Calculated properties

- (0 0 1)-oriented Nb4N5 surface (space group I4/m, No. 87): r²SCAN surface energy 1.3 J/m2
- (0 1 0)-oriented Co5Al3 surface (space group Cmmm, No. 65): r²SCAN surface energy 2.3 J/m2
- (0001)-oriented ScTaBe7 surface (space group R-3m, No. 166): r²SCAN surface energy 2.2 J/m2
- YPd5As (space group P4/mmm), (100) surface, ending in half a plane of YPd2 over Pd3As: r²SCAN surface energy 1.5 J/m2
- (1 0 1)-oriented NaTlO2 surface (space group I41/amd, No. 141), 12.8 Å film: HSE06 surface energy 0.5 J/m2
- (0 1 0)-oriented CuSnF6 surface (space group P-1, No. 2), top layer F, then 2 F: r²SCAN surface energy 0.2 J/m2
- (1 1 0)-oriented Au3Ag2Sn2 surface (space group C2/m, No. 12), 7.6 Å film: WC (remark: doubtful: it includes the strain energy of another functional's geometry) surface energy 0.6 J/m2
- (3 1 1)-oriented ZnSc2Se4 surface (space group Fd-3m, No. 227): r²SCAN surface energy 0.6 J/m2
- Hg2SeS (space group I-42d), (001) surface, ending in half a plane of Hg over SeS: r²SCAN+rVV10 surface energy 0.3 J/m2
- (11-20)-oriented 14H-silicon carbide surface, top layer SiC, then SiC: r²SCAN surface energy 3.1 J/m2; vs observed: SiC (phase not stated): mean surface energy 2.8 J/m² (ceramic)
- (3 3 1)-oriented TiPtSi surface (space group F-43m, No. 216): r²SCAN+rVV10 (remark: may be polar) surface energy 2.5 J/m2
- (1 0 0)-oriented TaIrO4 surface (space group C2/m, No. 12), 11.9 Å film: OFR2 (remark: doubtful: it includes the strain energy of another functional's geometry) surface energy 1.6 J/m2